r2SCAN+rVV10 run on orthorhombic ScPtGe [#62] finished: bulk elastic modulus = 152 GPa
r²SCAN run on tetragonal BaNd2MnS5 [#140] finished: u_rms,∥c(S, 298 K) = 0.107 Å, rms vibrational amplitude of sulfur in a direction perpendicular to c at 298 K = 0.106 Å
GGA-PBEsol run on orthorhombic MnFeGe [#59], biaxially strained by +0.8% in the (001) plane finished: a-axis length = 3.154 Å, lattice constant b = 3.785 Å, lattice constant c = 6.405 Å, density ρ = 7.966 g/cm³, average nearest-neighbour interatomic distance = 2.409 Å, shortest Fe–X distance (X in the first shell) = 2.407 Å
r²SCAN run on orthorhombic K2CdSi [#63] finished: electron DOS effective mass = 0.77 m_e, conduction-band effective DOS at room temperature = 1.7e+19 per cm³, ΔE to next CB = 0.70 eV, effective mass of holes = 0.96 m_e, valence-band density-of-states effective mass = 1.0 m_e, valence-band effective DOS at room temperature = 2.6e+19 per cm³
HSE06+SOC run on orthorhombic AgInZrS4 [#74], conduction electrons finished: Seebeck coefficient α for a doping density of 1e+18/cm³ at room temperature = -379 uV/K, Seebeck coefficient α for a doping density of 1e+19/cm³ at room temperature = -192 uV/K, Seebeck coefficient α for a doping density of 1e+20/cm³ at room temperature = -62 uV/K, Seebeck coefficient α for a doping density of 1e+21/cm³ at room temperature = -47 uV/K
r2SCAN+rVV10 run on monoclinic K4Cu8Te11 [#12] finished: average QTAIM atomic volume of K = 21.5 Å³, average QTAIM atomic volume of Cu = 15.2 Å³, average QTAIM atomic volume of Te = 36.8 Å³
r²SCAN run on hexagonal CaZnSn [#186] finished: thermal expansion coefficient along the a axis at room temperature = 9.9 ×10⁻⁶ K⁻¹, thermal expansion coefficient along the b axis at room temperature = 9.9 ×10⁻⁶ K⁻¹, α_c(300 K) = 38.0 ×10⁻⁶ K⁻¹
r2SCAN+U run on GeWO4 [C2/c] finished: energy above the ground-state hull = 239 meV/atom, density ρ = 6.96 g/cm³
r2SCAN+rVV10 run on rhombohedral SnGeTe2 [#166] finished: hydrostatic pressure coefficient of the energy gap = -84.5 meV/GPa, calculated band-gap deformation potential dE_g/d ln V = 4.25 eV, calculated change in the smallest direct energy gap per unit volumetric strain = 4.02 eV, B = 50.3 GPa
r²SCAN run on hexagonal Hf6AuAs2 [#189] finished: Hf 5d partial density of states at the Fermi level per eV per Hf atom = 0.64, Au 5d partial density of states at the Fermi level per eV per Au atom = 0.13, As 4s partial density of states at the Fermi level per eV per As atom = 0.009, As 4p partial density of states at the Fermi level per eV per As atom = 0.073
r²SCAN run on hexagonal V2ReN3 [#187] finished: shear elastic modulus = 157 GPa, Young's modulus = 413 GPa
r2SCAN+rVV10 run on CaInGaBi [Pmmm] finished: Ca 3d partial density of states at the Fermi level per eV per Ca atom = 0.26, In 5s partial density of states at the Fermi level per eV per In atom = 0.11, In 5p partial density of states at the Fermi level per eV per In atom = 0.34, Ga 4s partial density of states at the Fermi level per eV per Ga atom = 0.094, Ga 4p partial density of states at the Fermi level per eV per Ga atom = 0.36, Bi 6s partial density of states at the Fermi level per eV per Bi atom = 0.041
r2SCAN+rVV10 run on orthorhombic Sn4Te3Se [#65] finished: reflectance at a wavelength of 450 nm = 70 %, reflectance at a wavelength of 550 nm = 73 %, reflectance at a wavelength of 633 nm = 73 %, reflectance at a wavelength of 650 nm = 72 %
r2SCAN+rVV10 run on antifluorite Rb2O finished: average QTAIM atomic volume of Rb = 26.3 Å³, average QTAIM atomic volume of O = 21.6 Å³
SevenNet-l3i5 (machine-learned potential) run on cubic NiAu7 [#225] finished: min. optical phonon freq. at Γ (imag. as negative) = 41.65 cm⁻¹
LDA run on CaB2GeO6 [R-3] finished: formation enthalpy = -2.76 eV atom⁻¹
r²SCAN run on monoclinic Ba4SrAg2 [#11] finished: DOS at E_F = 0.91 per eV per atom
PET-OMat-S (machine-learned potential) run on TiRh2Co [C2/m] finished: bulk elastic modulus = 191 GPa
r2SCAN+rVV10 run on Sr3In2Bi4 [C2/c] finished: Fermi-level density of states g(E_F) in the presence of SOC = 0.03 per eV per atom
r²SCAN run on tetragonal HoVO4 [#141], (110) surface, top layer 2 O, then HoV finished: out-of-plane displacement of outer oxygen atoms (positive away from the slab centre) = 0.04 Å
PBEsol+DMFT run on rhombohedral LiLa2FeO6 [#148], substitutional Pt impurity at the Fe site (PtFe), 1-in-4 replacement (remark: not the ground state) finished: largest persistent d-electron local moment in the paramagnet = 2.840 μB, largest instantaneous d-electron local moment = 3.108 μB
r²SCAN run on NbFe4Ir [F-43m] finished: wavelength of the dip in reflectivity = 400 nm, reflectance R(λ_dip) = 50 %
HSE run on hexagonal MgGeN2 [#194], constrained to the FeGeN2 lattice finished: min. optical phonon freq. at Γ (imag. as negative) = -146.7 cm⁻¹
N12 run on monoclinic In2Ga4Te3S3 [#8] finished: average electron effective mass = 0.24 m_e